DFT results

r²SCAN predicts that hexagonal Mo4GaC3 (No. 194) has a calculated band gap of 0.00 eV.

HSE gives Tl2AgNp3S8 (Cm) a calculated band gap of 0.60 eV.

r²SCAN predicts that SrLaPd4Sn2 (P-6m2) has a calculated band gap of 0.00 eV.

r2SCANh gives LaHO2 (P21/m) a calculated band gap of 5.23 eV.

MGGAC gives orthorhombic Ti4PtCu3 (No. 25) a calculated band gap of 0.00 eV.

r²SCAN predicts that perovskite KNiF3 (Pm-3m) (-1.5% biaxial strain in the (001) plane) has a calculated band gap of 3.13 eV. Experimentally, unstrained KNiF3 (cubic perovskite, Pm-3m) has a band gap of 6.2 eV (approximate value).

HSE gives RbIF6 (R-3) a calculated band gap of 5.01 eV.

r2SCAN+U gives monoclinic Na2MnO2 (No. 15) a calculated band gap of 1.53 eV.

HSE12s predicts that tetragonal SrMgZrPt2 (No. 119) has a calculated band gap of 0.00 eV.

HSE gives C4H14Li2O12P4 (C2/c) a calculated band gap of 7.52 eV.

r²SCAN predicts that rhombohedral Cd10Ga3O16 (No. 166) has a calculated band gap of 0.00 eV.

M06-SX predicts that triclinic BiSb3P4Se4 (No. 1) has a calculated band gap of 1.58 eV.